Simulation summary

* SrFeCr2O8 in C2/m, #12: r²SCAN+U B/G 3.30, v_l 5.26 km s⁻¹, transverse sound velocity 2.44 km s⁻¹, average elastic wave velocity v_m 2.75 km s⁻¹, Debye temperature θ_D 335 K, κ_L,min 0.94 W/(m K)
* K2CN4O5 in P21/c, #14: DFT (r2SCAN) valence-band separation E_v1 − E_v2 0.00 eV
* film of Pnma PtSi (011) on I41/a BaWO4 (101): r²SCAN+rVV10 (remark: this method failed a lab check: work of separation) interfacial work of separation 0.68 J/m²
* Ti4In3 in P6/mmm, #191: HSE03 mean density of states in a window of roughly ±0.2 eV centred on E_F 0.433 states/eV per atom
* Sc4CoNi2Ir in R-3m: DFT (r2SCAN) G-modulus 64.6 GPa, modulus of elasticity 164 GPa, Poisson's ratio 0.27, mass per unit volume 7.10 g/cm3, bulk modulus −V(∂P/∂V) 121 GPa, universal anisotropy factor A_U 0.01
* KPd2O3 in R-3m, #166: DFT (r2SCAN) average electron effective mass 4.10 m_0
* PdMo(NH3)4O4 in I41/amd, #141: r²SCAN+rVV10 electron effective mass for density of states calculations 2.0 m_0, 300 K effective density of conduction-band states N_C 7.3e+19 cm⁻³, energy separation to the next conduction band 0.00 eV, m_dh* 32 m_0, 300 K effective density of valence-band states N_V 4.5e+21 cm⁻³, valence-band separation E_v1 − E_v2 0.00 eV
* CuNiF5 in P-1: r²SCAN+U partial DOS of Cu 3d states at E_F per eV and Cu atom 0.064, partial DOS of Ni 3d states at E_F per eV and Ni atom 0.40, partial DOS of F 2p states at E_F per eV and F atom 0.12